crystal, space group, system, functional, remark, result
zinc-blende GaP, F-43m, Cd on Ga's site next to Mg on Ga's site, HSE06 hybrid DFT, shallow levels aren't counted, highest stable charge 0 e; lowest stable charge -2 e
cubic scandia, -, Si-on-Sc substitution complexed with a F-on-O substitution, HSE06 hybrid DFT, shallow levels aren't counted, highest stable charge 2 e; lowest stable charge -2 e
ZB gallium(III) arsenide, -, As vacancy defect complexed with a Zn-on-Ga substitution, HSE06 hybrid DFT, shallow levels aren't counted, highest stable charge 2 e
4H-silicon carbide, P6_3mc, S-on-C substitution complexed with an O-on-C substitution, HSE06 hybrid DFT, O_C–S_C(+4) may not be converged; shallow levels aren't counted, highest stable charge 4 e
monoclinic HfO2, P21/c, F on O's site next to La on Hf's site, HSE06 hybrid DFT, the host may rearrange around F_O–La_Hf(+2); shallow levels aren't counted, highest stable charge 2 e
hexagonal gallium(III) nitride, -, F in an interstitial position complexed with a P-on-N substitution, HSE06 hybrid DFT, shallow levels aren't counted, highest stable charge 3 e; lowest stable charge -1 e
ordered Hf0.5Zr0.5O2, Pc, "Zr vacancy defect complexed with a Ta-on-Hf substitution, ordered alloy phase", HSE06 hybrid DFT, Ta_Hf–v_Zr(+1) can rearrange into a lower defect; the host may rearrange around Ta_Hf–v_Zr(+1); Ta_Hf–v_Zr can rearrange into a lower defect; shallow levels aren't counted, highest stable charge 1 e
c-boron nitride, -, H in an interstitial position complexed with a Si-on-B substitution, HSE06 hybrid DFT, shallow levels aren't counted, highest stable charge 2 e; lowest stable charge 0 e